We ran HSE06 on triclinic Au₈SnSb₂ (space group No. 2) and found that its calculated Eg (with SOC) is 0.00 eV.
When monoclinic Ba₂AsTe₅ (space group No. 8) is calculated with r2SCAN+rVV10, the calculated Eg (with SOC) is 0.00 eV.
When hexagonal Hf₂RuAl₃ (space group No. 194) is calculated with r2SCAN, the calculated Eg (with SOC) is 0.00 eV.
When triclinic BaCaZr₈(PO₄)₁₂ (space group No. 2) is calculated with HSE06, the calculated Eg (with SOC) is 6.30 eV.